With r²SCAN, we obtain for LiMoRuGa in F-43m a CV at 50 K of 14.8 J/(mol K), a CV at 100 K of 45.6 J/(mol K), a CV at 200 K of 75.6 J/(mol K), a CV at 298 K of 87.2 J/(mol K), a CV at 600 K of 96.4 J/(mol K) and a CV at 1000 K of 98.4 J/(mol K). With r2SCAN+rVV10, we obtain for Cr₃MoSe₈ in Pm a CV at 50 K of 68 J/(mol K), a CV at 100 K of 169 J/(mol K), a CV at 200 K of 252 J/(mol K), a CV at 298 K of 276 J/(mol K), a CV at 600 K of 293 J/(mol K) and a CV at 1000 K of 298 J/(mol K). With r²SCAN, we obtain for Ba3Al2F12 in Pnnm a CV at 50 K of 82 J/(mol K), a CV at 100 K of 182 J/(mol K), a CV at 200 K of 299 J/(mol K), a CV at 298 K of 352 J/(mol K), a CV at 600 K of 403 J/(mol K) and a CV at 1000 K of 416 J/(mol K). With r²SCAN, we obtain for AuGaS₂ in Cc a CV at 50 K of 32.8 J/(mol K), a CV at 100 K of 56.0 J/(mol K), a CV at 200 K of 81.2 J/(mol K), a CV at 298 K of 90.4 J/(mol K), a CV at 600 K of 97.2 J/(mol K) and a CV at 1000 K of 98.8 J/(mol K). Calculations on F₂Ge₂Ho₃LiO₈ in C2/c with r²SCAN yield a CV at 50 K of 54 J/(mol K), a CV at 100 K of 139 J/(mol K), a CV at 200 K of 251 J/(mol K), a CV at 298 K of 309 J/(mol K), a CV at 600 K of 370 J/(mol K) and a CV at 1000 K of 387 J/(mol K). With r2SCAN+rVV10, we obtain for Sr2ZnBiP in P21/m a CV at 50 K of 57.5 J/(mol K), a CV at 100 K of 92.5 J/(mol K), a CV at 200 K of 113.5 J/(mol K), a CV at 298 K of 119.0 J/(mol K), a CV at 600 K of 123.5 J/(mol K) and a CV at 1000 K of 124.0 J/(mol K). With r²SCAN, we obtain for Gd₃O₁₂Sb₅ in I4̄3m a CV at 50 K of 92 J/(mol K), a CV at 100 K of 204 J/(mol K), a CV at 200 K of 340 J/(mol K), a CV at 298 K of 406 J/(mol K), a CV at 600 K of 470 J/(mol K) and a CV at 1000 K of 488 J/(mol K). With r2SCAN+U, we obtain for SrCo4O8 in C2/m a CV at 50 K of 23 J/(mol K), a CV at 100 K of 64 J/(mol K), a CV at 200 K of 160 J/(mol K), a CV at 298 K of 225 J/(mol K), a CV at 600 K of 294 J/(mol K) and a CV at 1000 K of 312 J/(mol K). With r2SCAN+rVV10, we obtain for C₂H₇N₄SBr in P1̄ a CV at 50 K of 51 J/(mol K), a CV at 100 K of 82 J/(mol K), a CV at 200 K of 129 J/(mol K), a CV at 298 K of 166 J/(mol K), a CV at 600 K of 242 J/(mol K) and a CV at 1000 K of 291 J/(mol K). With r2SCAN+rVV10, we obtain for BiITe in P3m1 a CV at 50 K of 48.6 J/(mol K), a CV at 100 K of 66.0 J/(mol K), a CV at 200 K of 72.3 J/(mol K), a CV at 298 K of 73.8 J/(mol K), a CV at 600 K of 74.7 J/(mol K) and a CV at 1000 K of 74.7 J/(mol K). Calculations on S₄Se₄SiV₄ in F4̄3m with r²SCAN yield a CV at 50 K of 60 J/(mol K), a CV at 100 K of 157 J/(mol K), a CV at 200 K of 255 J/(mol K), a CV at 298 K of 289 J/(mol K), a CV at 600 K of 315 J/(mol K) and a CV at 1000 K of 321 J/(mol K). Calculations on Be₂Cr in P6₃/mmc with r²SCAN yield a CV at 50 K of 1.8 J/(mol K), a CV at 100 K of 12.6 J/(mol K), a CV at 200 K of 36.0 J/(mol K), a CV at 298 K of 51.3 J/(mol K), a CV at 600 K of 67.5 J/(mol K) and a CV at 1000 K of 72.0 J/(mol K). With r²SCAN, we obtain for AlNi₂Tm₂ in Immm a CV at 50 K of 44.5 J/(mol K), a CV at 100 K of 86.0 J/(mol K), a CV at 200 K of 111.5 J/(mol K), a CV at 298 K of 118.5 J/(mol K), a CV at 600 K of 123.0 J/(mol K) and a CV at 1000 K of 124.0 J/(mol K). Calculations on Zn3(AsO4)2·8H2O in C2/m with r2SCAN+rVV10 yield a CV at 50 K of 67 J/(mol K), a CV at 100 K of 200 J/(mol K), a CV at 200 K of 377 J/(mol K), a CV at 298 K of 488 J/(mol K), a CV at 600 K of 662 J/(mol K) and a CV at 1000 K of 758 J/(mol K). With r2SCAN+rVV10, we obtain for Sc₂Se₃ in R3̄m a CV at 50 K of 36.5 J/(mol K), a CV at 100 K of 79.0 J/(mol K), a CV at 200 K of 109.0 J/(mol K), a CV at 298 K of 117.0 J/(mol K), a CV at 600 K of 123.0 J/(mol K) and a CV at 1000 K of 124.0 J/(mol K). With r²SCAN, we obtain for AlAsSZn in R3m a CV at 50 K of 22.0 J/(mol K), a CV at 100 K of 49.2 J/(mol K), a CV at 200 K of 78.4 J/(mol K), a CV at 298 K of 88.8 J/(mol K), a CV at 600 K of 96.8 J/(mol K) and a CV at 1000 K of 98.8 J/(mol K). Calculations on N₃SrW in C2/m with r²SCAN yield a CV at 50 K of 20.0 J/(mol K), a CV at 100 K of 45.0 J/(mol K), a CV at 200 K of 75.5 J/(mol K), a CV at 298 K of 92.5 J/(mol K), a CV at 600 K of 113.5 J/(mol K) and a CV at 1000 K of 120.5 J/(mol K). With r²SCAN, we obtain for Al₂As₂KNaO₉ in Pnma a CV at 50 K of 46 J/(mol K), a CV at 100 K of 112 J/(mol K), a CV at 200 K of 208 J/(mol K), a CV at 298 K of 267 J/(mol K), a CV at 600 K of 338 J/(mol K) and a CV at 1000 K of 360 J/(mol K). With r2SCAN+rVV10, we obtain for CuHo₂KSe₄ in Cmcm a CV at 50 K of 80.8 J/(mol K), a CV at 100 K of 148.8 J/(mol K), a CV at 200 K of 184.0 J/(mol K), a CV at 298 K of 192.8 J/(mol K), a CV at 600 K of 197.6 J/(mol K) and a CV at 1000 K of 199.2 J/(mol K). Calculations on InSe₃ in P1 with r2SCAN+rVV10 yield a CV at 50 K of 44.0 J/(mol K), a CV at 100 K of 72.8 J/(mol K), a CV at 200 K of 91.2 J/(mol K), a CV at 298 K of 95.6 J/(mol K), a CV at 600 K of 98.8 J/(mol K) and a CV at 1000 K of 99.2 J/(mol K). With r2SCAN+rVV10, we obtain for CdIn₂Se₄ in I4̄2m a CV at 50 K of 72.8 J/(mol K), a CV at 100 K of 126.7 J/(mol K), a CV at 200 K of 159.6 J/(mol K), a CV at 298 K of 167.3 J/(mol K), a CV at 600 K of 172.9 J/(mol K) and a CV at 1000 K of 173.6 J/(mol K). Calculations on ordered AlSb₀.₂₅As₀.₇₅ in P4̄3m with r2SCAN+rVV10 yield a CV at 50 K of 11.2 J/(mol K), a CV at 100 K of 24.0 J/(mol K), a CV at 200 K of 39.0 J/(mol K), a CV at 298 K of 44.2 J/(mol K), a CV at 600 K of 48.4 J/(mol K) and a CV at 1000 K of 49.4 J/(mol K). Calculations on Dy3InN in Pm-3m with r²SCAN yield a CV at 50 K of 49.5 J/(mol K), a CV at 100 K of 84.0 J/(mol K), a CV at 200 K of 107.5 J/(mol K), a CV at 298 K of 115.5 J/(mol K), a CV at 600 K of 122.0 J/(mol K) and a CV at 1000 K of 124.0 J/(mol K). Calculations on Co₃InS₂Sn in R3̄m with r²SCAN yield a CV at 50 K of 39.2 J/(mol K), a CV at 100 K of 90.3 J/(mol K), a CV at 200 K of 139.3 J/(mol K), a CV at 298 K of 156.1 J/(mol K), a CV at 600 K of 169.4 J/(mol K) and a CV at 1000 K of 172.9 J/(mol K).